Calculated properties

1. Ruddlesden–Popper Sr3Ti2O7 in I4/mmm: HSE06, with r²SCAN's spin-orbit correction calculated band gap E_g in the photovoltaic cell 3.45 eV; vs experiment: band gap 3.2 eV (layered perovskite)
2. CdSiSb2 in I-42d: HSE06, with r²SCAN's spin-orbit correction calculated band gap E_g in the photovoltaic cell 1.08 eV
3. Cu2SiSe3 in Cc: HSE06, with r²SCAN's spin-orbit correction calculated band gap E_g in the photovoltaic cell 1.43 eV
4. GaAl4Sb5 in Imm2: HSE06, with r²SCAN's spin-orbit correction calculated band gap E_g in the photovoltaic cell 1.39 eV; vs experiment: Al0.8Ga0.2Sb (alloy, F-43m): band gap 1.49 eV (300 K, cast ingot, p-type 8.6e17 to 2.8e18 cm-3, optical)